Calculated properties

Task: estimate the r2SCAN result for cubic W6ReIr (Pm-3).
Answer: unit cell volume (Z = 1) 125.0 Å³ and volume per atom 15.63 Å³